Calculated properties

According to r2SCAN, Ba₃GeBr₂ (Immm) has a volume of the conventional unit cell (Z = 2) of 474.0 Å³ and a volume per atom of 39.50 Å³. At the LDA level, LaRh₂Si₂N (I4/mmm) shows a volume of the conventional unit cell (Z = 2) of 183.7 Å³. According to LDA, YB6 (Pm-3m) has a volume of the conventional unit cell of 66.14 Å³ and a number of atoms in the cell of 7. At the r2SCAN+rVV10 level, Co₈Pt₃ (C2/m) shows a volume of the conventional unit cell of 265.8 Å³ and a number of formula units Z of 2.